First-principles data

Q: What does r²SCAN give for Cu<sub>3</sub>O<sub>6</sub>TaZn<sub>2</sub> (C2/m)?
A: The mass per unit volume is 6.94 g/cm3, the E<sub>compound</sub> − E<sub>competing</sub> phases is 63 meV/atom and the cohesive energy E<sub>c</sub> is 4.89 eV/atom.